ordered CsAcSe$_{0.5}$S$_{1.5}$ in Pm by PBEsol => cell volume V (8 atoms) 277.5 Å³
Pb$_{4}$SnTe$_{5}$ in R$\bar{3}$m by r2SCAN+rVV10 => cell volume V (hexagonal axes) 1012 Å³, number of formula units Z 3
Fe4Pd5B in P1 by r2SCAN => cell volume V 132.7 Å³, number of atoms in the cell 10
Ag$_{2}$SiSe$_{3}$ in P2$_{1}$/c by PBEsol => cell volume V (24 atoms) 557.9 Å³
Ti$_{3}$AlSnB$_{3}$ in P$\bar{6}$m2 by PBEsol => cell volume V 206.4 Å³, number of atoms in the cell 16
Mg4SSeTe2 in Pmm2, orthorhombic by PET-MAD-S 1.6+D3(BJ) (machine-learned potential) => cell volume V 226.1 Å³, number of formula units Z 1, volume per atom 28.27 Å³
VRuNi in P$\bar{6}$m2 by HISS => cell volume V 36.34 Å³, number of atoms in the cell 3
urea (CH$_{4}$N$_{2}$O) in P$\bar{4}$2$_{1}$m by r2SCAN+D3(BJ) => cell volume V (Z = 2) 140.0 Å³
MgIrCuGa in F$\bar{4}$3m by rVV10+SOC => cell volume V 235.7 Å³, number of atoms in the cell 16
gamma-Nb$_{4}$N$_{3}$ in I4/mmm by PBEsol => cell volume V (14 atoms) 163.2 Å³
Mg$_{2}$NCl in I$\bar{4}$2d by HSE06 => cell volume V (16 atoms) 283.2 Å³, volume per atom 17.70 Å³
Sn2Sb2Te3Se2 in Cm by B3LYP => cell volume V 645.8 Å³, number of atoms in the cell 18, volume per atom 35.88 Å³